DFT-r2SCAN predicts that cubic Ac₂MgYb in Fm3̄m, #225 has a states at the Fermi level of 0.73 per eV per atom.

HSE06 + SOC gives CB electrons in cubic ordered GaSb₀.₇₅As₀.₂₅ in P4̄3m, #215 a Seebeck coefficient at 900 K (doping 1e+18 per cm³) of -85 μV/K, a Seebeck coefficient at 900 K (doping 1e+19 per cm³) of -181 μV/K and a Seebeck coefficient at 900 K (doping 1e+20 per cm³) of -94 μV/K.